DFT results

| formula | symmetry | theory | remark | result |
|---|---|---|---|---|
| In5N3Sb2 | R-3m | HISS | - | volume of the conventional unit cell (hexagonal axes) 543.9 Å³; number of formula units Z 3 |
| Ag2SrI4 | C2/m | MS1 | - | volume of the conventional unit cell 581.1 Å³; number of formula units Z 2 |
| cubic FeLi₆Cl₈ | Fm-3m | MACE-MPA-0 (machine-learned potential) | - | volume of the conventional unit cell (Z = 4) 1112 Å³ |
| Sc8Si2N2Se3S | C2/m | PET-OMAD-S (machine-learned potential) | - | volume of the conventional unit cell (32 atoms) 550.0 Å³ |
| rock salt SnAs | - | CHGNet 0.3.0 (machine-learned potential) | - | volume of the conventional unit cell (Z = 4) 198.8 Å³; volume per atom 24.84 Å³ |
| tetragonal Sn₂GeSiO₈ | I-4 | PBE | - | volume of the conventional unit cell 250.3 Å³; number of formula units Z 2 |
| orthorhombic Cu₂Ag₂Co | Fmmm | MACE-MPA-0 (machine-learned potential) | - | volume of the conventional unit cell 285.1 Å³; number of atoms in the cell 20; volume per atom 14.26 Å³ |
| tetragonal RuNiSmGe₂ | I-4m2 | HSE06 | doubtful: the cell isn't fully relaxed | volume of the conventional unit cell (10 atoms) 179.1 Å³ |
| tetragonal Al₃Mo₄Ti | I4/mmm | PET-OMat-S (machine-learned potential) | - | volume of the conventional unit cell (Z = 2) 248.7 Å³; volume per atom 15.54 Å³ |
| rhombohedral CdSiN₂ | R3m | PET-OMat-S (machine-learned potential) | - | volume of the conventional unit cell (hexagonal axes) 150.3 Å³; number of formula units Z 3 |
| monoclinic PrLiO₂ | P2₁/c | PBEsol | - | volume of the conventional unit cell 190.2 Å³; number of formula units Z 4; volume per atom 11.88 Å³ |
| NdZnI | P-3m1 | rev-vdW-DF2 | - | volume of the conventional unit cell 183.0 Å³; number of formula units Z 2 |